| formula | symmetry | theory | remark | energy of mixing ΔE_mix (reference states: Cd3HgSTe3 and Pb3HgSTe3, both in space group Pm) [meV/atom] |
|---|---|---|---|---|
| CdPb2HgSTe3 | Pm | PET-OMAD-S (machine-learned potential) | doubtful: the cell and its end members may not have kept one structure | 21.03 |